InSb3O6 in P21/c / r²SCAN+rVV10 / incompressibility: 45 GPa